[r2SCAN] Co2FeCu7 (Pm, monoclinic) (remark: another spin order may be lower): net moment per formula unit = 6.55 μB
[r2SCAN] K2NiPbO4 (P2/m, monoclinic) (remark: another spin order may be lower): magnetic moment = 2.0 μB/formula unit
[r²SCAN+rVV10] Pb4Te3Se (Pm-3m, cubic): net moment per formula unit = 0.00 μB
[HSE06] ZrMn2S6 (P-3m1, trigonal): total spin moment = 6.00 μB per formula unit
[optPBE-vdW] Cr3Co4 (I4/mmm, tetragonal) (remark: another spin order may be lower): total moment μ_tot = 6.86 μB per formula unit
[r2SCAN] ScMnGe (Pnma, orthorhombic): net magnetic moment per f.u. = 0.00 μB
[r2SCAN] Zr3N4 (zirconium(IV) nitride) (Pnma, orthorhombic): magnetic moment per formula unit = 0.00 μB
[r2SCAN] Ge3SiS2F6 (P31m): magnetic moment per formula unit = 0.00 μB
[LDA] FeCu3 (P4/mmm, tetragonal) (remark: other calculations of this phase find no net moment): magnetic moment = 2.58 μB/formula unit
[r2SCAN] KPtSb (P-6m2, hexagonal): net moment = 0.00 μB/formula unit
[r2SCAN] HgZnF4 (Cmmm, orthorhombic): net magnetic moment per f.u. = 0.00 μB
[r²SCAN+U+rVV10] Li5V2Mo3O10 (P-1, triclinic): total magnetic moment = 0.00 μB/formula unit
[PBE+D3] B19 TiPd: magnetic moment = 0.00 μB per formula unit
[r2SCAN] LaZnC (C2/m, monoclinic): net magnetic moment per f.u. = 0.00 μB
[r²SCAN+rVV10] BeI2 (beryllium iodide) (I-42d, tetragonal): total spin moment = 0.00 μB/formula unit
[r2SCAN] Ag3BO3 (silver orthoborate) (R32, rhombohedral): total magnetic moment = 0.00 μB per formula unit
[r²SCAN+rVV10] K3MnSc3Se8 (R-3m, rhombohedral): net moment per formula unit = 0.00 μB
[r²SCAN+rVV10] Cs3NbCl7 (P4/mbm, tetragonal): net magnetic moment = 1.00 μB per formula unit
[PBE+U] BaFe2Se3 (Pnma, orthorhombic) (remark: in its own antiferromagnetic order): magnetic moment per formula unit = 0.00 μB
[PBEsol] ScWC2 (P63/mmc): magnetic moment = 0.00 μB/formula unit
[r2SCAN] CoGe (cobalt monogermanide) (Pnma, orthorhombic): total magnetic moment = 0.00 μB/formula unit
[HSE06] BaB2C8 (C2/c): magnetic moment = 0.00 μB/formula unit
[r2SCAN] CsKFe2Se4 (C2, monoclinic): magnetic moment = 0.00 μB/formula unit
[LDA] V5Pt46Au12 (C2/m, monoclinic): magnetic moment = 0.00 μB per formula unit
[MS-B86bl] ErPdBi (F-43m, cubic) (remark: other calculations of this phase find no net moment): net moment = 2.84 μB/formula unit
[r²SCAN+rVV10] SrZrP2 (R-3m, rhombohedral): total moment μ_tot = 0.00 μB per formula unit
[PBEsol] Zr4N5Te (P-3m1, trigonal): net moment = 0.00 μB/formula unit
[PBE0] Ba2Cu3O4Cl2 (I4/mmm): magnetic moment = 1.00 μB/formula unit
[HSE06] alpha-dibismuth trimolybdenum dodecaoxide: net moment = 0.00 μB/formula unit
[optB88-vdW] ZrSiTe (P4/nmm): magnetic moment per formula unit = 0.00 μB
[BEEF-vdW] Fe4Co6NiPd5 (P-1) (remark: another spin order may be lower): magnetic moment = 23.15 μB per formula unit
[r2SCAN] VFe14Al (Pm-3m): total magnetic moment per formula unit = 32.89 μB